DFT results

When cadmium monoxide (Fm-3m, cubic) is calculated with r2SCAN, the volume of the unit cell is 104.2 Å³, the number of atoms in the cell is 8 and the volume per atom is 13.03 Å³.
When CdHgMgS₃ (P3m1, trigonal) is calculated with PET-OMAD-S (machine-learned potential), the unit cell volume (6 atoms) is 145.0 Å³ and the volume per atom is 24.16 Å³.
When B2 CoFe is calculated with r2SCAN, the unit cell volume is 22.80 Å³ and the number of atoms in the cell is 2.
We ran PET-OMat-S (machine-learned potential) on HfSnS4 (P-4m2) and found that its conventional cell volume (Z = 1) is 131.4 Å³.
We ran PBE on Be₇N₈P₂ (F-43m, cubic) and found that its unit cell volume is 502.5 Å³ and its number of formula units Z is 4.
We ran r2SCAN on LuTe2 (C2/m) and found that its volume of the unit cell is 404.5 Å³ and its number of atoms in the cell is 12.
When BCTi₂ (P2₁/m, monoclinic) is calculated with PBEsol, the unit cell volume is 82.35 Å³ and the number of formula units Z is 2.
We ran r2SCAN on GeTa (I4₁/amd, tetragonal) and found that its volume of the conventional unit cell is 132.0 Å³ and its number of formula units Z is 4.